{"compound": "K₂CuVS₄", "space_group": "No. 70", "method": "r2SCAN and r2SCAN+rVV10", "wavenumber of the highest-lying longitudinal polar phonon [cm⁻¹]": 503}
{"compound": "MnP₄", "space_group": "No. 9", "method": "r²SCAN", "shear modulus of elasticity [GPa]": 127, "modulus of elasticity [GPa]": 294, "ν": 0.16, "ρ [g/cc]": 4.10, "modulus of hydrostatic compression [GPa]": 143, "universal anisotropy index A^U": 0.29, "experiment": "MnP4 (monoclinic, eight-layer stacking variant, C2/c): density 4.09 g/cm³ (directly measured density)"}
{"compound": "Sr₂Cu₂ZnAl", "space_group": "No. 72", "method": "r²SCAN", "real relative permittivity (n² − k²) at 633 nm": -13, "ε″(633 nm)": 12}
{"compound": "orthorhombic MgB₁₂C₂", "method": "r²SCAN", "m_h* along b [m₀]": 0.67, "hole effective mass along the c axis [m₀]": 1.1, "effective mass of holes in the a direction [m₀]": 1.5}
{"compound": "BaRhPdSn₂", "space_group": "No. 129", "method": "PBEsol + spin-orbit coupling", "ħΩ_p [eV]": 3.8, "v_F,rms [×10⁶ m/s]": 0.53, "total density of states at E_F (spin up + spin down) [per eV per atom]": 0.47, "Eliashberg coupling constant λ": 0.35, "electron–phonon transport coupling constant λ_tr": 0.35, "phonon energy at which the cumulative transport electron-phonon coupling reaches half its total [meV]": 9.5}
{"compound": "In4GaAsSb4", "space_group": "Imm2", "method": "BLYP+D3(BJ)", "theoretical electronic band gap [eV]": 0.0}
{"compound": "SrPd₂(110) (Fd-3m)/CaP(10-10) (P-62m)", "method": "r2SCAN+rVV10", "remark": "this method failed a lab check: work of separation", "work of separation [J m⁻²]": 2.60}
{"compound": "Tl2InAlF6", "space_group": "R-3", "method": "r²SCAN", "Tl 6s electron count per atom (filled states)": 1.8, "normalized first moment of the occupied Tl 6s projected density of states about the VBM [eV]": -3.30, "Tl 6p electron count per atom (filled states)": 0.5, "normalized first moment of the occupied Tl 6p projected density of states about the VBM [eV]": -3.91, "In 5s electron count per atom (filled states)": 1.7, "normalized first moment of the occupied In 5s projected density of states about the VBM [eV]": -1.30}
{"compound": "InSiS₃", "space_group": "No. 162", "system": "(0001)-plane biaxial strain: +1%, cell clamped out of plane", "method": "r2SCAN+D3(BJ)", "strain energy [meV/atom]": 2.255, "mean in-plane stress σ_∥ (positive = tensile) [GPa]": 1.618}
{"compound": "PbTi0.25Sn0.75O3/Pb0.5Ba0.5HfO3 heterojunction grown on PbTi0.25Sn0.75O3(001)", "method": "a dielectric-dependent hybrid + spin-orbit coupling", "remark": "this method failed a lab check: barrier for electrons", "conduction band offset E_c(Pb0.5Ba0.5HfO3) − E_c(PbTi0.25Sn0.75O3) [eV]": 0.421}
{"compound": "BaAgAuSb₂", "space_group": "No. 119", "method": "r2SCAN+rVV10", "interband ε_2 at 0.5 eV": 17, "interband ε_2 at 0.75 eV": 16, "interband ε_2 at 1 eV": 17, "interband ε_2 at 1.25 eV": 25, "interband ε_2 at 1.5 eV": 22, "interband ε_2 at 2 eV": 16}
{"compound": "LiLa4NiO8", "space_group": "Cmmm", "method": "r2SCAN+U", "theoretical electronic band gap [eV]": 2.1}
{"compound": "crystalline MoTiC2 on amorphous Al2O3 with 7 O/nm² between them", "method": "r²SCAN", "remark": "a learned potential made the glass; this method failed its lab check", "WF_eff [eV]": 4.787}
{"compound": "PtSSe", "space_group": "P3m1", "system": "+3% biaxial strain in the (0001) plane, other dimensions held", "method": "vdW-DF", "theoretical electronic band gap [eV]": 0.2}
{"compound": "Zr₂Fe₃Ge", "space_group": "No. 194", "method": "r²SCAN", "on-site magnetic moment m_Zr [μ_B]": -0.65, "on-site magnetic moment m_Fe [μ_B]": 2.34}
{"compound": "Ga₂Te₅(121) (I4/m) with a Cu₂ZnGeTe₄(100) (I-4) overlayer", "method": "r2SCAN+rVV10 with HSE06 band edges", "valence band offset E_v(Cu₂ZnGeTe₄) − E_v(Ga₂Te₅) [eV]": 0.37, "conduction band offset E_c(Cu₂ZnGeTe₄) − E_c(Ga₂Te₅) [eV]": -0.74}
{"compound": "orthorhombic carnegieite NaAlSiO₄", "system": "B_Si center, Wyckoff site 4a, (x, y, z) = (0.22, 0.05, 0.37), atomic chemical potentials minimizing the defect formation energy", "method": "r2SCAN with HSE06 band edges", "remark": "further charges may be stable", "defect formation energy at the valence band maximum (q = 0) [eV]": 1.15, "defect formation energy at the valence band maximum (q = -1) [eV]": 4.22}
{"compound": "Ba₂AgPtO₆", "space_group": "No. 87", "system": "at T = 300 K", "method": "r²SCAN", "3rd-order/2nd-order force ratio in percent for thermal displacements with classical statistics": 23, "four-phonon share of heat-carrying phonon scattering in per cent": 11, "coherence contribution to lattice thermal conductivity in percent": 18}
{"compound": "RbAgFe₂Cl₈", "space_group": "No. 12", "method": "HSE06", "theoretical direct band gap [eV]": 2.70}
{"compound": "half-Heusler DyNiSb", "method": "r²SCAN", "F_vib(50 K) [meV/atom]": 25, "F_vib(100 K) [meV/atom]": 21, "F_vib(200 K) [meV/atom]": 0.0, "F_vib(298 K) [meV/atom]": -33, "F_vib(600 K) [meV/atom]": -178, "F_vib(1000 K) [meV/atom]": -429}
{"compound": "Pt₂SeS₃", "space_group": "No. 12", "system": "mobile electrons", "method": "HSE06 + spin-orbit coupling", "(PF/τ)_max (300 K) [×10¹⁰ W/(m K² s)]": 21, "(PF/τ)_max (600 K) [×10¹⁰ W/(m K² s)]": 58, "(PF/τ)_max (900 K) [×10¹⁰ W/(m K² s)]": 87}
{"compound": "Y₃CBi", "space_group": "No. 63", "method": "r²SCAN", "r.m.s. Fermi speed [×10⁵ m/s]": 2.52}
{"compound": "YTlSe₂", "space_group": "No. 194", "method": "r²SCAN", "lowest zone-center optical phonon frequency (negative if imaginary) [cm⁻¹]": 33.37, "average lattice thermal conductivity at 300 K [W/mK]": 1.558, "phonon thermal conductivity κ_ph in the plane normal to c at 300 K [W/mK]": 1.873, "lattice thermal conductivity parallel to c (300 K) [W/mK]": 0.928, "average lattice thermal conductivity of the isotopically pure crystal at 300 K [W/mK]": 1.565}
{"compound": "BaZnO2", "space_group": "P3121", "method": "DD-RSH-CAM with spin-orbit coupling", "theoretical electronic band gap [eV]": 5.4}
{"compound": "Hf₂Al₃C₄", "space_group": "No. 194", "method": "r²SCAN", "interband ε_2 at 0.5 eV": 0.00, "interband ε_2 at 0.75 eV": 0.00, "interband ε_2 at 1 eV": 0.01, "interband ε_2 at 1.25 eV": 0.08, "interband ε_2 at 1.5 eV": 0.58, "interband ε_2 at 2 eV": 5.6}
{"compound": "AgScTe₂", "space_group": "No. 164", "method": "r2SCAN+rVV10", "average volume per atom [Å³/atom]": 26}
{"compound": "Mn₅SnO₈", "space_group": "No. 1", "method": "HSE06", "theoretical electronic band gap [eV]": 1.1}
{"compound": "ThVB4", "space_group": "Cmmm", "method": "r2SCAN + spin-orbit coupling", "m_L(V) with spins along the a direction [μ_B]": -0.036, "V orbital moment for magnetization along the b axis [μ_B]": -0.026}
{"compound": "Ni3Pt", "space_group": "I4/mmm", "system": "(001) surface, ending in 2 Ni over NiPt", "method": "r²SCAN", "E_vac − E_F [eV]": 4.9}
{"compound": "Sr3Fe2SnO9", "space_group": "P-3m1", "method": "r2SCAN+U", "shortest Fe–O distance [angstrom]": 1.92, "shortest Sn–O distance [angstrom]": 2.02, "shortest Sr–O distance [angstrom]": 2.74}
{"compound": "Mg₄HgSeTe₄", "space_group": "No. 44", "method": "optPBE-vdW", "formation energy [eV atom⁻¹]": -0.8}
{"compound": "CuInTeS", "space_group": "R3m", "system": "holes", "method": "r2SCAN + spin-orbit coupling", "remark": "The undoped crystal's own electrons and holes change the coefficient by 10 μV/K or more up to 10²¹ per cm³ at 300 K, up to 10²¹ at 600 K and up to 10²¹ at 900 K, and the second set's often at heavier doping and lower temperature too. Those values, of which some even have their sign reversed, hang on the overlap, and on giving electrons and holes the same relaxation time. r2SCAN can close a real gap. HSE06 gives these bands no gap", "S at carrier concentration 1e+18 cm⁻³ and T = 300 K [μV K⁻¹]": -13, "S at carrier concentration 1e+19 cm⁻³ and T = 300 K [μV K⁻¹]": -13, "S at carrier concentration 1e+20 cm⁻³ and T = 300 K [μV K⁻¹]": -12, "S at carrier concentration 1e+21 cm⁻³ and T = 300 K [μV K⁻¹]": 13}